Computed values

Calculations on Ru2IrGa3 (P4/mmm) with r2SCAN meta-GGA yield an imaginary part of the interband dielectric function at 3 eV of 13 and an imaginary part of the interband dielectric function at 5 eV of 6.5.
With HSE06 hybrid DFT, we obtain for Ni7Ge (P-6m2, #187) ((0001)-plane biaxial strain: +2.4%) (remark: doubtful: the cell isn't fully relaxed) a cell volume per atom of 12.0 Å3/atom.
With r2SCAN meta-GGA, we obtain for K2EuNb6F18 (R-3) a magnitude of the Eu quadrupole coupling constant of 20.5 MHz, a max. NQR freq. (Eu) of 6.15 MHz, an EFG tensor eigenvalue Vzz for Nb of -16.5 ×10²¹ V/m², an EFG asymmetry parameter η at the Nb site of 0.08, a magnitude of the Nb quadrupole coupling constant of 128 MHz and a max. NQR freq. (Nb) of 21.3 MHz.
With r2SCAN meta-GGA, we obtain for MnFeGa2 (Pmmm, #47) an elastic stiffness constant C44 of 76.4 GPa, an elastic stiffness constant C55 of 41.8 GPa and an elastic stiffness constant C66 of 81.1 GPa.